DFT results

Q: What does r²SCAN give for LaOS2Te (P4/nmm, no. 129)?
A: The states at Fermi level with spin-orbit coupling is 0.15 per eV per atom.